We ran r²SCAN on VP3 (space group Pnma) and found that its magnetic moment is 0.00 μB per formula unit.
When GaVO4 (space group Cmcm) is calculated with HSE06, the net magnetisation per formula unit is 0.00 μ_B.
We ran PBEsol+SOC on NpB12 (space group Fm-3m) (remark: doubtful) and found that its net magnetic moment is 0.00 μB/formula unit.
When Cr4OF11 (space group C2) is calculated with r²SCAN, the magnetic moment is 11.01 μB per formula unit.
When GaZnLiAs2 (space group P-4m2) is calculated with r²SCAN, the net magnetisation per formula unit is 0.00 μ_B.
We ran r²SCAN on Pt2NiCa (space group R-3m) and found that its magnetic moment is 0.2 μB per formula unit.
When InPt3Sc2 (space group P-3m1) is calculated with r²SCAN, the net magnetic moment is 0.00 μB/formula unit.
We ran r²SCAN on PON (space group Pmn21) and found that its net magnetic moment is 0.00 μB/formula unit.
When V5S4 (space group I4/m) is calculated with PBE, the magnetic moment is 0.00 μB/formula unit.
We ran r²SCAN+U on Fe2NaF6 (space group Pc) and found that its magnetic moment is 1.00 μB per formula unit.
We ran r²SCAN on NiLi2Si3 (space group P63/mmc) and found that its magnetic moment is 0.00 μB/formula unit.
We ran r²SCAN on BiKF6 (space group R-3) and found that its total magnetic moment is 0.00 μB per formula unit.
When orthorhombic MnTbO3 is calculated with HSEsol (remark: in its own antiferromagnetic order; 4f moments left out), the total magnetic moment per formula unit is 0.00 μB.
We ran HSE06 on ZrHf2N4 (space group Cmcm) and found that its net magnetic moment is 0.00 μB/formula unit.
We ran PBEsol on FeCuCl4 (space group Cmmm) (remark: another spin order may be lower) and found that its net moment is 4.42 μB/formula unit.
When OsScKO6 (space group F-43m) is calculated with r²SCAN, the magnetic moment is 0.00 μB/formula unit.
We ran r²SCAN on Ga3Ni8LiO16 (space group C2) and found that its magnetic moment is 2.00 μB per formula unit.
We ran r²SCAN+D4 on PI3·H2O (space group Cm) and found that its total spin moment is 0.00 μB per formula unit.
When CrSc3O6 (space group R-3) is calculated with MS2, the total spin moment per formula unit is 3.0 μB.
When VSnS4 (space group P2/m) is calculated with HSE06 (remark: another spin order may be lower), the total spin moment per formula unit is 1.04 μB.
We ran r²SCAN on ZrSrCl6 (space group P-31c) and found that its magnetic moment is 0.00 μB/formula unit.
We ran r²SCAN on Cu2Y14P6S7 (space group R-3m) and found that its magnetic moment is 0.00 μB/formula unit.
We ran r²SCAN on W2KN3 (space group P-6m2) and found that its net magnetic moment is 0.00 μB/formula unit.
When MoNbSi4C6 (space group P3m1) is calculated with LAK (remark: another spin order may be lower), the magnetic moment is 0.83 μB/formula unit.